DFT results

With PBEsol+DMFT, we obtain for a (10-10) slab of CoAuCuSn3 (P-3m1) (3.5 Å film) an electronic specific heat coefficient of 85.14 mJ/(mol K²).
With PBEsol+DMFT, we obtain for a (010) slab of Hf3Ti2TaN6 (C2/m) (4.7 Å film) an electronic specific heat coefficient of 23.58 mJ/(mol K²).